Calculated properties

Within AM05, Zn5CdTe6 in #157 is found to have a calculated electronic band gap of 1.19 eV.
strontium metaphosphate in #14 was studied in r²SCAN, where its E_form equals -2.73 eV/atom. When SrP2O6 (phase not stated) is measured, the formation enthalpy is -587.5 kcal/mol (derived from vapour pressure data, Knudsen effusion).
Within r²SCAN, ferroelectric KDP (potassium dihydrogen phosphate) (remark: without LO-TO splitting) is found to have an ω_max(Γ) of 2609 cm⁻¹.
Pb2Rh2O7 pyrochlore (gap: HSE06, wavelength: 248, period: 100, width: 30, height: 150) was studied in r²SCAN with the gap of HSE06, with independent particles, where its film refractive index at 248 nm equals 1.92 and its extinction coefficient k of the film at 248 nm equals 1.25.
B18H16S2 in P21/c was studied in HSE, where its calculated minimum direct band gap equals 5.24 eV.
A sheet of SnMoS4 (+1.6% biaxial strain in its plane) was studied in DFT-LDA, where its ionization energy equals 6.28 eV.
Within r²SCAN, Ti2NbAu in P4/mmm is found to have a CIE L* of 84, a CIE 1976 a* coordinate of 1, a CIELAB b* of 8 and a C*_ab of 8.
Within r²SCAN+rVV10, C2H6ClCuSe in #14 is found to have an exfoliation energy of 12.7 meV/Å², an E_exfol/atom of 21 meV/atom, an ionization potential (IP) of the isolated layer of 4.25 eV, an E_vac − E_CBM (monolayer) of 1.33 eV and a layer thickness d (between outermost atomic centres) of 6.48 Å.
KCr3S5 in #12 was studied in r²SCAN, where its vibrational Helmholtz free energy at 50 K equals 43 meV/atom, its vibrational Helmholtz free energy at 100 K equals 41 meV/atom, its vibrational Helmholtz free energy at 200 K equals 29 meV/atom, its vibrational Helmholtz free energy at 298 K equals 7 meV/atom, its vibrational Helmholtz free energy at 600 K equals -101 meV/atom and its vibrational Helmholtz free energy at 1000 K equals -303 meV/atom.
CuAlTeS in #24 was studied in r²SCAN, where its dominant Raman mode frequency equals 261 cm⁻¹, its percentage share of the strongest Raman line in the spectrum's area equals 53, its absolute Raman scattering efficiency of the strongest line equals 3000 ×10⁻⁹ per cm per sr, its Raman scattering efficiency integrated over the whole spectrum equals 5700 ×10⁻⁹ per cm per sr and its average high-frequency dielectric constant ε_∞ equals 7.40.
VOSe in #156 was studied in r²SCAN+rVV10, where its bare conduction-electron plasma energy E_p equals 2.65 eV, its unscreened plasma energy (minimum over polarisation directions) equals 0.96 eV, its energy of the lowest-lying plasmon equals 19.14 eV, its total solar absorptance of an opaque surface equals 58 %, its visible light transmission (VLT) through a 10 nm film equals 42 % and its energy width ΔE of the hyperbolic window equals 0.00 eV.
Within r²SCAN+rVV10, Cu3Al(100) grown on TiS2(0001) (remark: this method failed a lab check: work of separation) is found to have an interfacial work of separation of 1.12 J/m^2.